MgAgZn2 [Fm-3m]
functional: PET-OMat-S (machine-learned potential)
cell volume V: 266.6 Å³
number of atoms in the cell: 16

Gd2Sn2O7 [C2/m]
functional: CHGNet 0.3.0 (machine-learned potential)
cell volume V: 374.0 Å³
number of formula units Z: 2
volume per atom: 17.00 Å³

BaZn2P2 [P6_3/mmc, hexagonal]
functional: r2SCAN
cell volume V (10 atoms): 256.4 Å³

Mo2IrCo [P4/mmm, tetragonal]
functional: vdW-DF-cx
cell volume V: 54.77 Å³
number of formula units Z: 1

cubic lithium sulfide
functional: revPBE
cell volume V: 192.3 Å³
number of atoms in the cell: 12

Na2H2OS [Pm]
functional: PBEsol
cell volume V: 83.82 Å³
number of atoms in the cell: 6
volume per atom: 13.97 Å³

CsAgHg2Si2Te6 [P-1, triclinic]
functional: r²SCAN+rVV10
cell volume V: 855.1 Å³
number of atoms in the cell: 24

SrCaPt3O8 [R3m, rhombohedral]
functional: PBEsol
cell volume V (hexagonal axes): 530.3 Å³
number of formula units Z: 3